We ran r²SCAN on Ge1 Mn1 V1 (space group #189) and found that its closest Mn–Ge contact distance is 2.42 Å and its closest V–Ge contact distance is 2.63 Å. When LaMg3Al2 (space group Immm) is calculated with r²SCAN, the Al–Al nearest-neighbor distance is 2.53 Å, the closest Mg–Al contact distance is 2.78 Å and the closest La–Al contact distance is 3.30 Å. When Tl2Y2Te3S (space group P3m1) is calculated with r2SCAN+rVV10, the closest Y–S contact distance is 2.79 Å, the closest Y–Te contact distance is 3.05 Å, the closest Tl–S contact distance is 3.34 Å and the closest Tl–Te contact distance is 3.38 Å. We ran r2SCAN+rVV10 on Cs3RbW2S8 (space group P-3m1) and found that its closest W–S contact distance is 2.16 Å, its closest Rb–S contact distance is 3.13 Å and its closest Cs–S contact distance is 3.46 Å. We ran r²SCAN on Ge1 Pt6 Y2 (space group #164) and found that its closest Pt–Ge contact distance is 2.47 Å and its closest Y–Pt contact distance is 2.95 Å. When Ra4PoI5 (space group Immm) is calculated with r2SCAN+rVV10, the closest Ra–I contact distance is 3.52 Å and the closest Ra–Po contact distance is 3.57 Å. When Ni2 Rh5 (space group #139) is calculated with r²SCAN, the Ni–Ni nearest-neighbor distance is 2.47 Å, the closest Ni–Rh contact distance is 2.58 Å and the Rh–Rh nearest-neighbor distance is 2.66 Å. We ran r2SCAN+rVV10 on Cs1 K2 Np3 S8 (space group #7) and found that its closest Np–S contact distance is 2.58 Å, its closest K–S contact distance is 3.04 Å and its closest Cs–S contact distance is 3.20 Å. We ran r2SCAN+U on CuFe(PO4)2 (space group P21/m) and found that its closest P–O contact distance is 1.50 Å, its closest Cu–O contact distance is 1.80 Å and its closest Fe–O contact distance is 1.94 Å. When B6 Mn2 Sc1 (space group #71) is calculated with r²SCAN, the B–B nearest-neighbor distance is 1.71 Å, the closest Mn–B contact distance is 2.05 Å and the closest Sc–B contact distance is 2.68 Å. We ran r²SCAN on Sc3Ir2Au (space group P4/mmm) and found that its closest Sc–Ir contact distance is 2.77 Å and its closest Sc–Au contact distance is 2.94 Å. We ran r2SCAN+U on Cd2 Ni1 O6 Pa1 (space group #12) and found that its closest Ni–O contact distance is 1.88 Å, its closest Pa–O contact distance is 2.10 Å and its closest Cd–O contact distance is 2.17 Å.